Simulation summary

orthorhombic Sc3BiS2 in Immm, No. 71 by r2SCAN => unit cell volume (Z = 2) 250.9 Å³
Hf6Zr4SnO21 in P-1 by r2SCAN => volume of the conventional unit cell (Z = 2) 771.8 Å³, volume per atom 12.06 Å³
monoclinic Ga2Se3 in Cm, No. 8 by r2SCAN+D4 => volume of the conventional unit cell 540.9 Å³, number of atoms in the cell 20
monoclinic Na2Ti6O13 in C2/m, No. 12 by PBE0 => unit cell volume (Z = 2) 508.6 Å³
cubic SrZrO3 by PET-OMat-S (machine-learned potential) => volume of the unit cell (Z = 1) 72.68 Å³
rhombohedral B7N4P3 in R3m, No. 160 by GFN1-xTB (tight binding) => unit cell volume (hexagonal axes) 354.5 Å³, number of atoms in the cell 42
cubic NbWTc2 in Fm-3m, No. 225 by r2SCAN => cell volume V 248.3 Å³, number of atoms in the cell 16
monoclinic Mn2PtCdSb2 in Pm, No. 6 by PBEsol => conventional cell volume 128.9 Å³, number of atoms in the cell 6, volume per atom 21.48 Å³
NaCl-type SnSe by PET-MAD-S 1.6 (machine-learned potential) => unit-cell volume 219.2 Å³, number of formula units Z 4
hexagonal N in P6_3/mmc, No. 194 by PET-OMat-S+D3(BJ) (machine-learned potential) => unit-cell volume (4 atoms) 86.88 Å³
MnCoPtNi in Pmmm by r2SCAN => cell volume 51.52 Å³, number of formula units Z 1, volume per atom 12.88 Å³
monoclinic GeSSe in P2_1/c, No. 14 by r2SCAN+D3(BJ) => unit-cell volume 314.1 Å³, number of atoms in the cell 12
monoclinic NaLiAu2F8 in C2/m, No. 12 by r2SCAN => unit cell volume 339.0 Å³, number of formula units Z 2
tetragonal HfAg in P4/nmm, No. 129 by LDA => unit-cell volume (4 atoms) 72.88 Å³
tetragonal La2RhCuC in P4/mmm, No. 123 by HSE12+SOC => volume of the conventional unit cell 108.6 Å³, number of atoms in the cell 5, volume per atom 21.72 Å³
hexagonal LaIr3Al2 in P6/mmm, No. 191 by r2SCAN => unit cell volume (Z = 1) 105.2 Å³